Simulation summary

Compound, Symmetry, Method, Remark, Result
PbAl2TiO6, P4/mmm, SevenNet-l3i5 (machine-learned potential), -, unit-cell volume (10 atoms) 101.1 Å³
tetragonal YSc5Ag4, P4/mmm, DFT-r2SCAN, -, unit-cell volume (10 atoms) 216.7 Å³
cubic Fe4Ru7PdSn4, P-43m, DFT-r2SCAN, -, unit-cell volume (16 atoms) 238.6 Å³; volume per atom 14.91 Å³
cubic TiIrZn2, F-43m, DFT-PBEsol, -, unit cell volume (Z = 4) 224.9 Å³
orthorhombic Al2VO4, Imma, DFT-r2SCAN, -, unit cell volume 267.4 Å³; number of formula units Z 4; volume per atom 9.550 Å³
cubic LiBC4As4, P-43m, DFT-PBEsol, -, conventional cell volume 299.9 Å³; number of atoms in the cell 10
orthorhombic MgSiO3 (magnesium metasilicate), Pbcn, DFT-r2SCAN, -, cell volume 430.0 Å³; number of formula units Z 8
Sr2NF, R-3m, PET-MAD-S 1.6 (machine-learned potential), -, volume of the unit cell (hexagonal axes) 228.7 Å³; number of atoms in the cell 12
tetragonal ZrTi2GeO8, I-4, PBEsol0, -, cell volume V (24 atoms) 233.0 Å³; volume per atom 9.710 Å³
CaFe2O4-type BaDy2O4, -, DFT-r2SCAN, -, unit cell volume 435.1 Å³; number of atoms in the cell 28
monoclinic SnPtS4, C2/m, PET-MAD-S 1.6+D3(BJ) (machine-learned potential), -, conventional cell volume (Z = 2) 251.3 Å³
tetragonal Nb4Si3GeTe4, I-42m, optB88-vdW, -, volume of the unit cell 532.8 Å³; number of atoms in the cell 24
Mn2Co2Ni2Au2N, Fmmm, SevenNet-l3i5 (machine-learned potential), -, volume of the unit cell (36 atoms) 448.3 Å³
Cr3Si-type trimolybdenum silicide, -, DFT-r2SCAN, -, unit cell volume 116.6 Å³; number of formula units Z 2
orthorhombic BaNiSi2, Cmcm, DFT-r2SCAN, -, cell volume 326.7 Å³; number of atoms in the cell 16
cubic La7Al, Fm-3m, DFT-r2SCAN, -, volume of the unit cell 1060 Å³; number of atoms in the cell 32
monoclinic NaPm(SO4)2, P21/m, DFT-r2SCAN, -, unit cell volume 316.3 Å³; number of atoms in the cell 24
monoclinic KAgH2, C2/m, DFT-HSE06, -, cell volume 320.2 Å³; number of formula units Z 4; volume per atom 20.01 Å³
trigonal AlSbSiO6, P321, r2SCAN+rVV10, -, cell volume V (27 atoms) 244.4 Å³
monoclinic InAl5SbAs5, Pm, DFT (LDA), -, unit cell volume (12 atoms) 288.9 Å³
trigonal Zr2SnS5Se, P3m1, r2SCAN+rVV10, -, unit cell volume (9 atoms) 210.0 Å³
cubic Pt2CuIn, Fm-3m, DFT-r2SCAN, -, unit cell volume (Z = 4) 248.2 Å³
CrMn2Co, Fm-3m, DFT-r2SCAN, doubtful, conventional cell volume (Z = 4) 210.6 Å³
orthorhombic C6H4IN3, Cmce, r2SCAN+rVV10, -, unit cell volume 1427 Å³; number of atoms in the cell 112